Formula  Space group  System  Functional  Remark  Result
β-AuSe  C2/m  -  DFT (r2SCAN)  -  nearest neighbours (Se–Se) 2.45 Å; nearest neighbours (Au–Se) 2.46 Å
LaH(CN2)  P21/m  -  DFT (r2SCAN)  -  electron density of states mass 3.3 m_e; effective density of conduction states at 300 K 1.5e+20 per cm³; distance to the next conduction band 0.13 eV; hole mass 1.3 m_e; hole density of states mass 2.1 m_e; effective density of valence states at 300 K 7.7e+19 per cm³
SnSi4N6  P2_1/m, No. 11  -  DFT (r2SCAN)  -  volume 13.8 Å³ per atom
Hf2Co6B  Fm-3m  -  DFT-PBEsol  -  lowest optical phonon at the zone centre (negative if imaginary) 95.18 cm⁻¹
Sb2Si2Te5  P-3m1, No. 164  -  r2SCAN+D4  -  bulk modulus 34 GPa
MgHg4Se5  I-4m2, No. 119  -  r2SCAN+rVV10  -  volume 28.4 Å³ per atom
sodium tetrahydroxyborate  P2_12_12_1, No. 19  -  DFT (r2SCAN)  -  electron density of states mass 0.54 m_e; effective density of conduction states at 300 K 9.9e+18 per cm³; distance to the next conduction band 1.38 eV; hole mass 12 m_e; hole density of states mass 17 m_e; effective density of valence states at 300 K 1.8e+21 per cm³
PtCu5  P4/mmm, No. 123  -  DFT-PBEsol  -  density of states within about 0.2 eV of the Fermi level 0.356 states/eV per atom
LaAuPb  P6_3mc, No. 186  [1-100], [0001] shear strain component = +0.75%  DFT (r2SCAN)  -  energy relative to the unstrained cell 0.199 meV/atom; shear stress 0.311 GPa
FeCo2Pt  P4/mmm, No. 123  -  EAM (force field)  -  bulk modulus 182 GPa
LaYRhPt  Amm2  -  DFT (r2SCAN)  metallic, and in good metals electrons carry most of the heat  electronic thermal conductivity by Wiedemann Franz at 300 K 35 W/(m K); bulk over shear modulus 3.51; longitudinal sound speed 3.71 km/s; transverse sound speed 1.69 km/s; mean sound speed 1.90 km/s; Debye temperature 199 K; minimum lattice thermal conductivity 0.49 W/(m K)
calcite-type scandium borate  R-3c, No. 167  -  DFT (r2SCAN)  -  bulk over shear modulus 2.05; longitudinal sound speed 9.20 km/s; transverse sound speed 5.00 km/s; mean sound speed 5.58 km/s; Debye temperature 770 K; minimum lattice thermal conductivity 2.3 W/(m K)
ScPdSn2  P4/mmm  -  DFT (r2SCAN)  -  permittivity at 633 nm (ε1) -3.9; permittivity at 633 nm (ε2) 23
MgGa2  Cmmm, No. 65  -  DFT (r2SCAN)  -  plasma frequency 8.84 eV; rms Fermi velocity 12.8 ×10⁵ m/s; resistivity times mean free path 8.48 ×10⁻¹⁶ Ω m²; lowest plasma frequency 8.63 eV; highest plasma frequency 8.96 eV; resistivity times mean free path along best axis 8.30 ×10⁻¹⁶ Ω m²
SrMo(PO4)2  P-1, No. 2  -  r2SCAN+U  -  energy above hull 98 meV/atom; density 3.80 g/cm³
V2RuB2  Cmmm, No. 65  -  DFT (r2SCAN)  -  shear modulus 211 GPa; Young's modulus 511 GPa; Poisson ratio 0.21; density 7.52 g/cm³; hydrostatic bulk modulus 292 GPa; universal anisotropy index 0.11
CrTiSe4  P2/m  -  r2SCAN+rVV10  -  electrons per atom (filled shells, Cr 3d) 4.8; band centre from the Fermi level (filled shells, Cr 3d) -2.13 eV; electrons per atom (filled shells, Ti 3d) 2.7; band centre from the Fermi level (filled shells, Ti 3d) -2.63 eV; electrons per atom (filled shells, Se 4p) 4.4; band centre from the Fermi level (filled shells, Se 4p) -2.71 eV
Sr5Si6  Cmmm, No. 65  -  DFT (r2SCAN)  -  mean interband ε2 from 800 to 2500 nm 15
MoPt12In3  P4/mmm, No. 123  -  DFT-PBEsol  -  density of states within about 0.4 eV of the Fermi level 0.608 states/eV per atom
Fe9Ti7O24  P1, No. 1  -  r2SCAN+U  -  energy of formation -2.47 eV per atom
CrRu5  P4/mmm, No. 123  -  DFT (r2SCAN)  -  energy of formation 0.19 eV per atom
Zr2Al2O7 glass  -  O-site F, mean across sites, Fermi energy at the valence band edge, with molecular F2 and molecular O2 as reference states  hybrid DFT (HSE06)  this method failed its lab check; a learned potential made the glass; the carrier often lies away from the defect  formation energy (charge 0) 1.03 eV; formation energy (charge -1) 5.84 eV
Ag3AuSe2  I4132  Cd on Ag's site  hybrid DFT (HSE06)  -  transition level above valence band (+1/0) 0.89 eV; transition level below conduction band (+1/0) 0.00 eV
C17H16N2O3  P-1, No. 2  -  r2SCAN+rVV10 shifted to the HSE06 gap  -  refractive index at long wavelengths 1.82; electronic permittivity 3.30; refractive index at 589 nm 1.92; birefringence at long wavelengths 0.318; birefringence at 589 nm 0.514; onset of direct absorption at 1 per μm 2.08 eV